Computed values

- rhombohedral AuRhS₂ (R3̄m): HSE unit cell volume (hexagonal axes) 227.2 Å³, number of formula units Z 3
- monoclinic La₂FeCoGe₂C (Cm): r²SCAN volume of the unit cell (Z = 2) 263.2 Å³
- tetragonal Cu₂MgSnTe₄ (I4̄): r²SCAN+rVV10 cell volume (Z = 2) 471.7 Å³
- monoclinic GaAlSe₃ (C2/m): GGA-PBE unit-cell volume 461.8 Å³, number of formula units Z 4
- AgPd2Se3 (P-3m1): r²SCAN unit-cell volume 246.2 Å³, number of formula units Z 2
- SmFe6Se8 (R-3): GGA-PBE volume of the conventional unit cell (hexagonal axes) 821.2 Å³, number of atoms in the cell 45
- O3-type NaCoO₂: r²SCAN unit cell volume (hexagonal axes) 111.3 Å³, number of atoms in the cell 12
- tetragonal Zr₄PtIn₃ (P4/mmm): GGA-PBEsol cell volume (Z = 1) 162.9 Å³
- rock-salt LaTe (Fm3̄m): PBE0 unit cell volume 269.0 Å³, number of atoms in the cell 8, volume per atom 33.62 Å³
- Ti2Nb2Al4Si2C9 (P-3m1): r²SCAN conventional cell volume 206.3 Å³, number of atoms in the cell 19
- monoclinic ordered CdAs₁.₂₅P₀.₇₅ (P2): AM05 unit cell volume (12 atoms) 282.3 Å³, volume per atom 23.52 Å³
- tetragonal Zn₂SiSe₄ (I4̄2d): SevenNet-0 (machine-learned potential) cell volume (28 atoms) 681.7 Å³
- Ga4AlSb3As2 (Imm2): r²SCAN cell volume 528.6 Å³, number of formula units Z 2
- triclinic As₂TeSeCl₂ (P1̄): optB88-vdW conventional cell volume 324.9 Å³, number of formula units Z 2
- tetragonal Ni₂PtSi (I4/mcm): r²SCAN conventional cell volume (16 atoms) 191.2 Å³, volume per atom 11.95 Å³
- cubic Fr₂LiAcBr₆ (Fm3̄m): r²SCAN+rVV10 unit cell volume (40 atoms) 1478 Å³
- hexagonal LiI: GGA-PBE unit-cell volume (4 atoms) 134.3 Å³
- monoclinic PdPtNi₂Si₂ (P2₁/m): GGA-PBEsol volume of the conventional unit cell (12 atoms) 149.7 Å³
- monoclinic In₃AlGaN₅ (Cm): GFN1-xTB (tight binding) unit cell volume 304.5 Å³, number of formula units Z 2
- FeCoNi5Pt (Immm): GGA-PBEsol conventional cell volume 179.5 Å³, number of formula units Z 2
- orthorhombic CeCoAl₄ (Pmma): r²SCAN cell volume 210.1 Å³, number of atoms in the cell 12, volume per atom 17.51 Å³
- tetragonal Li₂FeO₄ (I4̄2d): GGA-PBE cell volume V 333.2 Å³, number of atoms in the cell 28, volume per atom 11.90 Å³
- monoclinic MoW₅ (C2/m): GGA-PBEsol cell volume 187.6 Å³, number of atoms in the cell 12, volume per atom 15.63 Å³
- ZrWC2 (R-3m): r²SCAN cell volume (hexagonal axes) 137.8 Å³, number of atoms in the cell 12, volume per atom 11.48 Å³